First-principles data

crystal, symmetry, case, method, remark, result
C14H9BrN2O2, "P21, monoclinic", -, r2SCAN+rVV10, -, electron effective mass m* 18.00 m0
a-Ta12Zr9.3Y6.7Sc5.3O66.7, -, -, r2SCAN+rVV10, a learned potential made the glass; this method failed its lab check; its conductivities tend to be low, Allen-Feldman thermal conductivity at 600 K 1.03 W/m·K
Cl2FGd, "C2/c, monoclinic", -, r2SCAN, -, energy above hull (E_hull) 0.0 meV atom⁻¹; cohesive energy of the solid 5.08 eV/atom; crystal density 4.82 g/cm3
AgTa0.25Nb0.75O3/YScO3 on SrTiO3(001), -, -, a dielectric-dependent hybrid + spin-orbit coupling, -, valence band offset ΔE_v (positive if lower in YScO3) 0.933 eV; calculated band gap of AgTa0.25Nb0.75O3 2.380 eV; calculated band gap of YScO3 6.835 eV
BaCl6KV, "P-31c, trigonal", -, r2SCAN+U+rVV10, -, site-resolved magnetic moment (V) 1.76 μ_B
CsSe3TmZn, "Cmcm, orthorhombic", "Mg_Tm defect, in the growth that favours it most", r2SCAN+rVV10 with HSE06 band edges, further charges may be stable, formation energy at the VBM for charge state +1 0.64 eV; formation energy at the VBM for charge state 0 0.52 eV; formation energy at the VBM for charge state -1 1.16 eV
C10H10Cl2N6O, P-1, -, HSE06, -, calculated band gap 4.46 eV
CoFeScSi2, "I-4m2, tetragonal", -, r2SCAN, -, absorption cross section per unit volume of a small sphere in water from 400 to 700 nm 16 μm²/μm³; absorption cross section per unit volume of a small sphere in water from 700 to 1350 nm 7.5 μm²/μm³
CH6N3O4Re, "P-1, triclinic", -, r2SCAN-L, -, E_onset (α = 10 μm⁻¹) 4.265 eV; reflectivity at 589 nm 10.85 %; index of refraction at 589 nm 1.982; k (589 nm) 0.000; index of refraction at 193 nm 2.119; k (193 nm) 1.103
AlGa2Pd5, "Pbam, orthorhombic", -, r2SCAN, -, interband part of Im ε(ω) at a photon energy of 3 eV 9.8; interband part of Im ε(ω) at a photon energy of 5 eV 7.1
CdSeSnTe, "Pmn21, orthorhombic", -, LDA, -, V/N 26.1 Å³/atom
baddeleyite-type HfO2, -, "In_Hf defect, 1 in 8", r2SCAN, -, lattice constant a 5.173 Å; cell parameter along the b axis 5.177 Å; unit cell dimension c 5.306 Å; ⟨d⟩ from the doped site to its 7 NNs 2.223 Å; lattice volume change on a per-atom basis 1.234 %
O8P2SnSrZn, "P-1, triclinic", "V_O defect, site 2i at 0.17 0.49 0.39", HSE06, further charges may be stable, trap level E_t − E_v (+2/0) 1.99 eV; trap depth E_c − E_t (+2/0) 2.54 eV
LiO4Ti2 spinel, -, -, r2SCAN0, -, calculated band gap 2.07 eV
AlPd3Zr2, "P63/mmc, hexagonal", -, r2SCAN, -, number of electrons in occupied 4d states per Zr atom 2.9; centroid of the occupied Zr 4d PDOS (E_F = 0) -2.08 eV; number of electrons in occupied 4d states per Pd atom 9.2; centroid of the occupied Pd 4d PDOS (E_F = 0) -3.78 eV; number of electrons in occupied 3p states per Al atom 2.4; centroid of the occupied Al 3p PDOS (E_F = 0) -3.11 eV
Hf2MnRh, P4/mmm, "Cr substituting for Mn, 1 in 8", r2SCAN, -, lattice constant a 3.201 Å; unit cell dimension c 6.387 Å; ⟨d⟩ from the doped site to its 8 NNs 2.763 Å; lattice volume change on a per-atom basis 0.623 %